Computed values

formula & space group & case & method & remark & result \\
\hline
melt-quenched amorphous In–Zn–Sn–O (17.1 at.% In, 13.4 at.% Zn, 10.2 at.% Sn and 59.3 at.% O) & - & - & r²SCAN+rVV10 & a learned potential made the glass & κ_min (Cahill-Pohl, 300 K) 0.92 W/(m K); Cahill-Pohl lower limit to the thermal conductivity at high T 1.0 W/(m K); longitudinal sound velocity 5.08 km/s; shear wave speed 2.50 km/s \\
KReBr6 & C2/c & - & r²SCAN+rVV10 & - & potassium 3p occupation number per atom 6.0; E_F-referenced center of mass of the occupied K 3p partial DOS -12.52 eV; rhenium 5d occupation number per atom 5.1; E_F-referenced center of mass of the occupied Re 5d partial DOS -3.35 eV; bromine 4p occupation number per atom 5.3; E_F-referenced center of mass of the occupied Br 4p partial DOS -2.26 eV \\
Sc11Sb3O24 & P1 & - & r2SCAN meta-GGA & - & Pugh's ductility index (B/G) 2.11; P-wave velocity V_P 7.93 km/s; transverse sound velocity 4.27 km/s; average sound speed v_avg 4.77 km/s; Debye temperature 630 K; minimum lattice thermal conductivity 1.8 W/(m K) \\
FeNi₂Pt & P4/mmm, #123 & - & r2SCAN meta-GGA & - & net magnetic moment μ 1.33 μB per atom \\
K₂CrP₂S₇ & C2/m, #12 & - & r²SCAN+rVV10 shifted to the HSE06 gap & - & computed absorption onset energy minus bandgap 0.12 eV; direct optical absorption onset E_onset at 10 μm⁻¹ 3.58 eV; direct-transition absorption coefficient α(589 nm) 0.00 per μm; ideal PCE at 0.5 μm absorber thickness (direct transitions only) 9.2 % \\
Rb₂CdSnCl₆ & R-3, #148 & - & r²SCAN+rVV10 & - & m*_DOS (electrons) 0.85 mₑ; CB effective density of states at 300 K 2e+19 per cm³; gap to the next-higher conduction band 1.67 eV; valence-band hole effective mass 0.84 mₑ; hole density-of-states effective mass 2.7 mₑ; N_V (300 K) 1.1e+20 per cm³ \\
Y₂Hf₂O₅Se₂ & I4/mmm, #139 & - & r2SCAN meta-GGA & - & electron Fröhlich coupling constant 1.97; electron-polaron binding energy E_b 115 meV; electron-polaron mass m_pol 1.3 mₑ \\
Fr₂RbAsCl₆ & Fm-3m, #225 & - & r²SCAN+rVV10 & - & V_zz at the Fr nucleus 0.00 ×10²¹ V/m²; V_zz at the Rb nucleus 0.00 ×10²¹ V/m²; V_zz at the As nucleus 0.00 ×10²¹ V/m²; V_zz at the Cl nucleus 12.1 ×10²¹ V/m²; asymmetry parameter of the electric field gradient at Cl 0.00; Cl NQCC (absolute value) 23.9 MHz \\
népouite (1:1 nickel phyllosilicate) & P31m, #157 & - & r²SCAN+U+rVV10 & - & average net Bader charge per Ni atom 1.37 e; average net Bader charge per H atom 0.58 e; average net Bader charge per Si atom 3.33 e; average net Bader charge per O atom -1.46 e \\
BaCu₂Sb₂ & I4/mmm, #139 & - & r2SCAN meta-GGA & - & average interband ε₂ between 800 and 2500 nm 22 \\
Be₂CuAlTe₄ & I-42m, #121 & - & r2SCAN meta-GGA & - & CBM effective mass 0.40 mₑ \\
Li₂Ag₃PuO₆ & C2/m, #12 & - & r2SCAN meta-GGA & - & energy above the convex hull 0.0 meV/atom; E_coh 4.23 eV per atom; ρ 7.31 g/cc; formation energy with SOC -1.610 eV per atom \\
Ca₂Mg₃Au₂ & C2/m, #12 & - & r2SCAN meta-GGA & - & resistivity × MFP, worst axis 24.6 ×10⁻¹⁶ Ω m² \\
AgGaSiO₄ & I-4, #82 & - & r2SCAN meta-GGA & - & nearest-neighbour bond length d(Si–O) 1.63 Å; nearest-neighbour bond length d(Ga–O) 1.83 Å; nearest-neighbour bond length d(Ag–O) 2.39 Å \\
PtMoO4 & Pnc2 & - & MS-PBEl & doubtful: it includes the strain energy of another functional's geometry & total-energy difference E − E(ordered P2/c) 30.00 meV/atom \\
Cs₈Br₃Cl₄F & C2/m, #12 & - & r²SCAN+rVV10 & - & m*_DOS (electrons) 0.40 mₑ; CB effective density of states at 300 K 6.4e+18 per cm³; gap to the next-higher conduction band 0.31 eV; valence-band hole effective mass 30 mₑ; hole density-of-states effective mass 13 mₑ; N_V (300 K) 1.1e+21 per cm³ \\
Ca₂GeB₂O₇ & P-42₁m, #113 & n-type carriers & r²SCAN + SOC & - & thermopower S with 1e+18 carriers/cm³ at 900 K -577 μV K⁻¹; thermopower S with 1e+19 carriers/cm³ at 900 K -380 μV K⁻¹; thermopower S with 1e+20 carriers/cm³ at 900 K -194 μV K⁻¹; thermopower S with 1e+21 carriers/cm³ at 900 K -70 μV K⁻¹ \\
BaIn₄Te₇ & Pmn2₁, #31 & - & r²SCAN+rVV10 & - & V_zz at the Ba nucleus -4.10 ×10²¹ V/m²; asymmetry parameter of the electric field gradient at Ba 0.00; Ba NQCC (absolute value) 23.4 MHz; position of the highest-frequency peak in the barium NQR spectrum 11.7 MHz \\
K₂Zr(BO₃)₂ & R-3m, #166 & Nb_Zr center & r²SCAN with HSE06 band edges & - & emission bandwidth at 300 K for hole capture by a center of charge 0 0.80 eV \\
La2NiCuCd4 & Amm2 & - & r2SCAN meta-GGA & - & V_zz at the Ni nucleus 9.10 ×10²¹ V/m²; asymmetry parameter of the electric field gradient at Ni 0.19; Ni NQCC (absolute value) 35.6 MHz; position of the highest-frequency peak in the nickel NQR spectrum 17.9 MHz; V_zz at the Cu nucleus 7.59 ×10²¹ V/m²; asymmetry parameter of the electric field gradient at Cu 0.15 \\
C₂₈H₂₂Cl₄N₂Pt & P-1, #2 & - & HSE06 hybrid DFT & - & computed VBM–CBM gap 2.59 eV \\
Ca₂Y₂Pd₃ & R-3m, #166 & - & r2SCAN meta-GGA & - & hyperbolic window width 0.00 eV; average interband ε₂ between 800 and 2500 nm 37 \\
orthorhombic inverse perovskite Ca₃SiO & Pnma, #62 & - & r²SCAN + SOC & The undoped crystal's own electrons and holes change the coefficient by 10 μV/K or more up to 10¹⁸ per cm³ at 600 K and up to 10¹⁹ at 900 K, and the second set's often at heavier doping and lower temperature too. Those values hang on the gap, and on giving electrons and holes the same relaxation time. r2SCAN usually makes a gap too narrow. HSE06 gives these bands a gap of 0.62 eV & intrinsic carrier conc. (T = 300 K) 8.7e+15 per cm³; intrinsic carrier conc. (T = 600 K) 7.8e+17 per cm³; intrinsic carrier conc. (T = 900 K) 5.1e+18 per cm³ \\
SrMg₃Ni & Pm-3m, #221 & - & r2SCAN meta-GGA & metallic, and in good metals electrons carry most of the heat & Pugh's ductility index (B/G) 1.91; P-wave velocity V_P 4.81 km/s; transverse sound velocity 2.67 km/s; average sound speed v_avg 2.97 km/s; Debye temperature 304 K; minimum lattice thermal conductivity 0.67 W/(m K) \\